formula & symmetry & case & method & isotropically averaged lattice contribution to the thermal conductivity at 600 K (DFT+U, r2SCAN functional) [W/(m K)] & κ_lat along the lowest-conductivity axis (T = 600 K, BTE, r²SCAN+U) [W/(m K)] & lattice thermal conductivity anisotropy κ_max/κ_min at 600 K (r2SCAN+U, BTE) & mean phonon Γ/ω at 600 K (r2SCAN+U BTE) [%] & relative contribution of phonon coherences to the lattice thermal conductivity at 600 K (BTE, r2SCAN+U) [%] \\
\hline
monoclinic AcVO₄ & P2₁/c & temperature: 600 & Boltzmann equation in r²SCAN+U & 1.45 & 1.32 & 1.27 & 5.58 & 30.25 \\